First-principles data

Q: What does DFT-HSE06 give for a chemically disordered alloy of ZnSi₀.₇₅Ge₀.₂₅P₂ (space group I4̄2d)?
A: The band gap from the valence band maximum to the conduction band edge near k = (0.14, 0, 1) is 2.01 eV.

Task: estimate the DFT-HSE06 result for a random alloy of Ti0.9Zr0.1S3 (space group P21/m).
Answer: band gap from the valence band maximum to the conduction band edge near k = (0.22, 0, −0.02) 1.42 eV, E_g to the CB edge at the BZ-boundary k-point (0.5, 0, −0.5) 1.48 eV and E_g to the CB edge at the BZ-boundary k-point (0.5, 0, 0) 1.57 eV